## tetragonal Ti2Zr3Mg [P4/mmm]
r2SCAN meta-GGA results
elastic tensor component C11: 156 GPa
elastic tensor component C12: 38.3 GPa
elastic tensor component C13: 54.5 GPa
elastic tensor component C33: 132 GPa
elastic tensor component C44: 51.5 GPa
elastic tensor component C66: 23.6 GPa